First-principles data

With LDA, we obtain for BaCd3F8 (Pm-3m) (remark: doubtful: the cell and its end members may not have kept one structure) a CdF2–BaF2 mixing energy (Fm-3m endmembers as reference) of 66.67 meV per atom.